Q: What does MACE-MPA-0 (machine-learned potential) give for YZr2Co4Zn [No. 166] (remark: doubtful: it relaxed to a cell whose proportions differ from the given one's by over 8%; without LO-TO splitting)?
A: The highest optical phonon frequency at Γ is 230 cm^-1.

Q: What does HSE give for electrons trapped by the film itself in glassy Al2MgO4 (remark: this method missed its lab check; a learned potential made the glass; only 2 of 6 sites gave a value)?
A: The standard deviation of the vertical -1 → -2 trap level above the valence band edge, taken over sites is 0.13 eV.

Task: estimate the r2SCAN+rVV10 result for C8H30N4O12P4 [P-1].
Answer: mean atoms-in-molecules (AIM) charge on C -0.14 e, mean atoms-in-molecules (AIM) charge on H 0.31 e, mean atoms-in-molecules (AIM) charge on P 3.63 e, mean atoms-in-molecules (AIM) charge on O -1.51 e and mean atoms-in-molecules (AIM) charge on N -1.17 e

Q: What does r2SCAN+SOC give for holes in NaPt3O4 [Pm-3n] (remark: The undoped crystal's own electrons and holes change the coefficient by 10 μV/K or more up to 10²¹ per cm³ at 300 K, up to 10²¹ at 600 K and up to 10²¹ at 900 K, and the second set's often at heavier doping and lower temperature too. Those values hang on the overlap, and on giving electrons and holes the same relaxation time. r2SCAN can close a real gap)?
A: The Seebeck coefficient at 600 K and a carrier concentration of 1e+18 cm⁻³ is 8 μV/K, the Seebeck coefficient at 600 K and a carrier concentration of 1e+19 cm⁻³ is 8 μV/K, the Seebeck coefficient at 600 K and a carrier concentration of 1e+20 cm⁻³ is 8 μV/K and the Seebeck coefficient at 600 K and a carrier concentration of 1e+21 cm⁻³ is 3 μV/K.